First-principles data

Q: What does DFT (PBEsol) give for a Hg_Eu× center in EuHg [Pm3̄m] (32 atoms per supercell)?
A: The mean outward shift of the defect site's first shell of neighbours is 0.032 Å and the largest shift of a host atom is 0.111 Å.